First-principles data

When K2ZrSnSe4 (P2/m) is calculated with r2SCAN+rVV10, the cell volume per atom is 27.8 Å3/atom.
We ran DFT-r2SCAN on Ni7As2Te (I4/mmm) and found that its wavelength at the reflectance minimum is 470 nm and its dip reflectance is 39 %.
We ran DFT (LDA) on lithium thiophosphate (I-42m) and found that its calculated minimum direct energy gap is 2.706 eV.
When Ti5AgZn6 (Immm) is calculated with DFT-r2SCAN, the main component V_zz of the EFG tensor at Ag is 4.88 ×10²¹ V/m² and the electric field gradient asymmetry η at the silver nucleus is 0.32.
We ran DFT-r2SCAN on ScAg8 (I4/mmm) and found that its 3d-projected electron count per Sc site in the occupied bands is 1.8, its Sc 3d-band center vs. E_F (occupied states) is -2.45 eV, its 4d-projected electron count per Ag site in the occupied bands is 9.8 and its Ag 4d-band center vs. E_F (occupied states) is -4.98 eV.
We ran r2SCAN+U on TlCuHg2F8 (P-1) and found that its Tl 6s partial density of states at the Fermi level per eV per Tl atom is 0.33, its Tl 6p partial density of states at the Fermi level per eV per Tl atom is 0.015, its Cu 3d partial density of states at the Fermi level per eV per Cu atom is 0.006, its Hg 5d partial density of states at the Fermi level per eV per Hg atom is 0.002 and its F 2p partial density of states at the Fermi level per eV per F atom is 0.027.
We ran DFT-r2SCAN on the MnNi3 (0001) surface (P6_3/mmc) (8.1 Å thick film) and found that its average distance from each atom to its closest neighbor is 2.470 Å, its film thickness measured between the outermost atomic centers is 6.159 Å and its closest atom–atom distance is 2.456 Å.
When double perovskite Sr2YSbO6 is calculated with DFT-r2SCAN, the wavenumber of the most intense infrared band is 355 cm^-1, the integrated intensity of the strongest infrared absorption band is 894 km/mol, the combined IR intensity of all vibrational modes is 7838 km/mol and the maximum polar-mode LO frequency ω_LO is 719 cm^-1.
When Na2Cu5Si4O14 (P-1) is calculated with DFT-r2SCAN, the 24 component of the elastic stiffness tensor in Voigt notation is -31.3 GPa, the 25 component of the elastic stiffness tensor in Voigt notation is -1.8 GPa, the 26 component of the elastic stiffness tensor in Voigt notation is -44.3 GPa, the 34 component of the elastic stiffness tensor in Voigt notation is -47.5 GPa, the 35 component of the elastic stiffness tensor in Voigt notation is -29.8 GPa and the 36 component of the elastic stiffness tensor in Voigt notation is -28.4 GPa.
We ran DFT-r2SCAN on Ba2NiPtO6 (P2_1/m) and found that its cell volume per atom is 14.4 Å3/atom.
When Y3In5S12 (P2_1/m) is calculated with DFT-r2SCAN, the 46 component of the elastic stiffness tensor in Voigt notation is -2.6 GPa.
When MgAu2Zn (P4/mmm) is calculated with DFT-r2SCAN, the ρλ product along the least favorable axis is 9.83 ×10⁻¹⁶ Ω m².
When WMn11P23N (P1) is calculated with DFT-r2SCAN, the E_f is -0.35 eV atom⁻¹.
When Tl3TiSb3S8 (R-3m) is calculated with r2SCAN with spin–orbit coupling, the spin-splitting energy ΔE (VB) is 0.00 meV, the valence-band linear Rashba/Dresselhaus spin-splitting coefficient is 0.00 eV Å, the CB spin splitting is 0.00 meV and the spin-splitting strength α in the conduction band is 0.00 eV Å.
We ran r2SCAN+rVV10 on a CaIr2P2(10-10) (P3_221)/SnO2(110) (P4_2/mnm) stack and found that its work of interfacial separation is 1.77 J/m^2, its closest atomic contact across the interface is 2.21 Å and its interface dipole is -2.43 eV.
We ran DFT-r2SCAN on SrGa4S7 (Pmn2_1) (absolute temperature 600 K) and found that its a-axis lattice thermal conductivity of a single 100 nm grain is 0.49 W m⁻¹ K⁻¹, its intragranular κ_lat along the b axis (grain size 100 nm) is 0.63 W m⁻¹ K⁻¹ and its lattice thermal conductivity along the c axis within a single 100 nm grain is 0.57 W m⁻¹ K⁻¹.
We ran MACE-MPA-0 (machine-learned potential) on HfPdNiAl (F-43m) and found that its cell volume per atom is 15.4 Å3/atom.
We ran r2SCAN+rVV10 on BaMo6Te3S3 (P-6) and found that its fraction of incident sunlight absorbed by an opaque specimen is 60 %, its light transmittance τ_v of a 10 nm layer is 28 %, its width of the photon-energy range with hyperbolic dispersion is 0.44 eV and its avg. Im ε_inter for λ from 800 to 2500 nm is 1.6.
When Sc2AuGa3 (P3m1) is calculated with SOGGA, the cell volume per atom is 17.7 Å3/atom.
We ran DFT-r2SCAN on Rh4Si3Sb (Pm) and found that its 5p-projected electron count per Sb site in the occupied bands is 3.1 and its Sb 5p-band center vs. E_F (occupied states) is -4.35 eV.
When Ba4ScRu3O12 (R-3m) is calculated with DFT-r2SCAN, the 11 component of the elastic stiffness tensor in Voigt notation is 205 GPa, the 12 component of the elastic stiffness tensor in Voigt notation is 85.8 GPa, the 13 component of the elastic stiffness tensor in Voigt notation is 76.0 GPa, the 33 component of the elastic stiffness tensor in Voigt notation is 236 GPa, the 44 component of the elastic stiffness tensor in Voigt notation is 30.0 GPa and the 14 component of the elastic stiffness tensor in Voigt notation is -1.7 GPa.
When the 121Sb Mössbauer spectrum of K2CaCdSb2 (P-4m2) is calculated with r2SCAN+rVV10, the Sb IS vs. InSb is 0.75 mm/s, the electric quadrupole interaction parameter eQV_zz for antimony is 11.48 mm/s, the main component V_zz of the EFG tensor at Sb is -26.2 ×10²¹ V/m² and the electric field gradient asymmetry η at the antimony nucleus is 0.69.
When Ca2AgSb (P4/mmm) is calculated with r2SCAN+rVV10, the intensity reflection coefficient at 450 nm is 44 %, the intensity reflection coefficient at 550 nm is 39 %, the intensity reflection coefficient at 633 nm is 46 % and the intensity reflection coefficient at 650 nm is 49 %.
We ran DFT-r2SCAN on ScHf2N3 (P-3m1) and found that its DOS within ~0.2 eV of E_F is 0.243 states/eV per atom.